First-principles data

| Crystal | Symmetry | Method | E$_{hull}$ [meV/atom] | Cohesive energy per atom [eV per atom] | Density of states at the Fermi level [per eV per atom] | Unrenormalised electronic heat capacity coefficient [mJ/(mol K²)] | Calculated density [g/cc] | E$_{form}$ (SOC) [eV per atom] |
|---|---|---|---|---|---|---|---|---|
| BiLa$_6$Te$_5$ | #12 | r2SCAN+rVV10 | 0.0 | 5.13 | 0.62 | 17.4 | 6.81 | -1.753 |
| RuPaB$_4$ | #65 | DFT-r2SCAN | 0.0 | 6.90 | 0.40 | 5.70 | 10.03 | -0.671 |